Simulation summary

| formula | space group | functional | result |
|---|---|---|---|
| Cd8S4Se3Te | No. 6 | DFT-PBE | unit cell volume 456.8 Å³; number of atoms in the cell 16 |
| RbCrP2Se4S3 | No. 5 | r2SCAN+rVV10 | unit cell volume 564.7 Å³; number of formula units Z 2 |